| Formula | Space group | Case | Theory | Remark | Mean electron mass [electron masses] |
|---|---|---|---|---|---|
| LaYO2Te | I4mm | -2.4% biaxial strain in the (001) plane | r²SCAN | - | 3.95 |
| AcBiCr2O6 | R3 | - | r2SCAN+U | - | 0.49 |
| In2GaAlO6 | P-6m2 | - | PBEsol+D3(BJ) | - | 0.23 |
| KAuCdS₂ | P2/c, #13 | uniaxial strain ∥ [100]: -0.5% | vdW-DF | - | 0.45 |
| La2GeBr2 | P-3m1 | +2.25% shear strain between [1-100] and [11-20] | PBEsol+D3(BJ) | doubtful: the gap is so narrow that the bands may be inverted | 0.23 |
| Ag₂TlInI₄ | P2/m, #10 | - | r2SCAN+rVV10 | doubtful | 0.36 |
| Co₂Fe₃Nb(PO₄)₆ | R3, #146 | - | r2SCAN+U | - | 25.00 |
| C₁₀H₈I₂N₂Ni | C2/c, #15 | lattice parameters set to C₁₀H₈I₂N₂Pt values | HSE | doubtful | 5.09 |
| argentous fluoride (AgF) | P6₃/mcm, #193 | - | r²SCAN | - | 0.86 |
| AuAlSe2 | P42/m | - | vdW-DF2 | - | 2.05 |
| RuAsP | Pmn2₁, #31 | - | r²SCAN | - | 0.74 |
| NaCrSnS₄ | Pm, #6 | - | r²SCAN | - | 0.65 |